According to r2SCAN with independent particles and HSE06's gap, at long wavelengths, K2CuCdSiAs3 [Pm] has a long-wave birefringence by independent particles of 1.331 and a long-wave refractive index by independent particles of 2.93.